Simulation summary

| Formula | Symmetry | Case | Functional | Phonon-limited resistivity at 77 K from the Ziman formula (r2SCAN, including any spin-orbit correction) [micro-ohm cm] |
|---|---|---|---|---|
| Sc4Bi3Se | R-3m | spin-orbit: if heavy | the Boltzmann equation for a metal (r2SCAN, scaled by Ziman's formula, with PBEsol's spin-orbit correction) | 10.12 |
| HfNb3C4 | Pm-3m | - | the Boltzmann equation for a metal (r2SCAN, scaled by Ziman's formula, with PBEsol's spin-orbit correction) | 3.51 |